{"compound": "GaN", "system": "(As_N + Cd_Ga) complex", "method": "HSE06", "remark": "As_N–Cd_Ga can rearrange into a lower defect", "total magnetisation (charge state +1) [μB]": 0, "total magnetisation (charge state 0) [μB]": 1, "total magnetisation (charge state -1) [μB]": 0}
{"compound": "Mg2ScNbO6", "space_group": "R3", "method": "HSE06", "computed smallest direct gap [eV]": 5.54, "computed SOC-corrected band gap [eV]": 5.35}
{"compound": "CaHg2TeO6", "space_group": "R-3, #148", "method": "r2SCAN", "E_hull [meV atom⁻¹]": 1, "cohesive energy Ec [eV/atom]": 3.58, "D_calc [g/cm3]": 8.25, "ΔEf with SOC [eV/atom]": -1.335}
{"compound": "Ag2AlAsS4", "space_group": "P1, #1", "method": "PBEsol", "formation energy from the elements [eV/atom]": -0.37}
{"compound": "KNaAgPS4", "space_group": "I-4", "method": "r2SCAN+SOC", "energy separation of the spin-split valence bands [meV]": 2, "VB spin-splitting coefficient α [eV Å]": 0.06, "spin-splitting energy ΔE (CB) [meV]": 1}
{"compound": "CsRbCa2As2", "space_group": "P4mm, #99", "method": "PBE0", "V/N [Å3/atom]": 36.3}
{"compound": "HfTi4Ni", "space_group": "P4/mmm, #123", "method": "r2SCAN", "Ti–Ni nearest-neighbor distance [angstrom]": 2.60, "Ti–Ti nearest-neighbor distance [angstrom]": 2.82, "Hf–Hf nearest-neighbor distance [angstrom]": 2.98}
{"compound": "CsTh2As3", "space_group": "P-3m1, #164", "method": "r2SCAN+rVV10", "K0 [GPa]": 51}